Computed values

* Zr₃FeO (Pm3̄m): SCAN+rVV10 (remark: not the ground state) cell volume (Z = 1) 84.73 Å³
* anti-Th3P4-type Gd₄Bi₃: r2SCAN+rVV10 cell volume (Z = 4) 838.9 Å³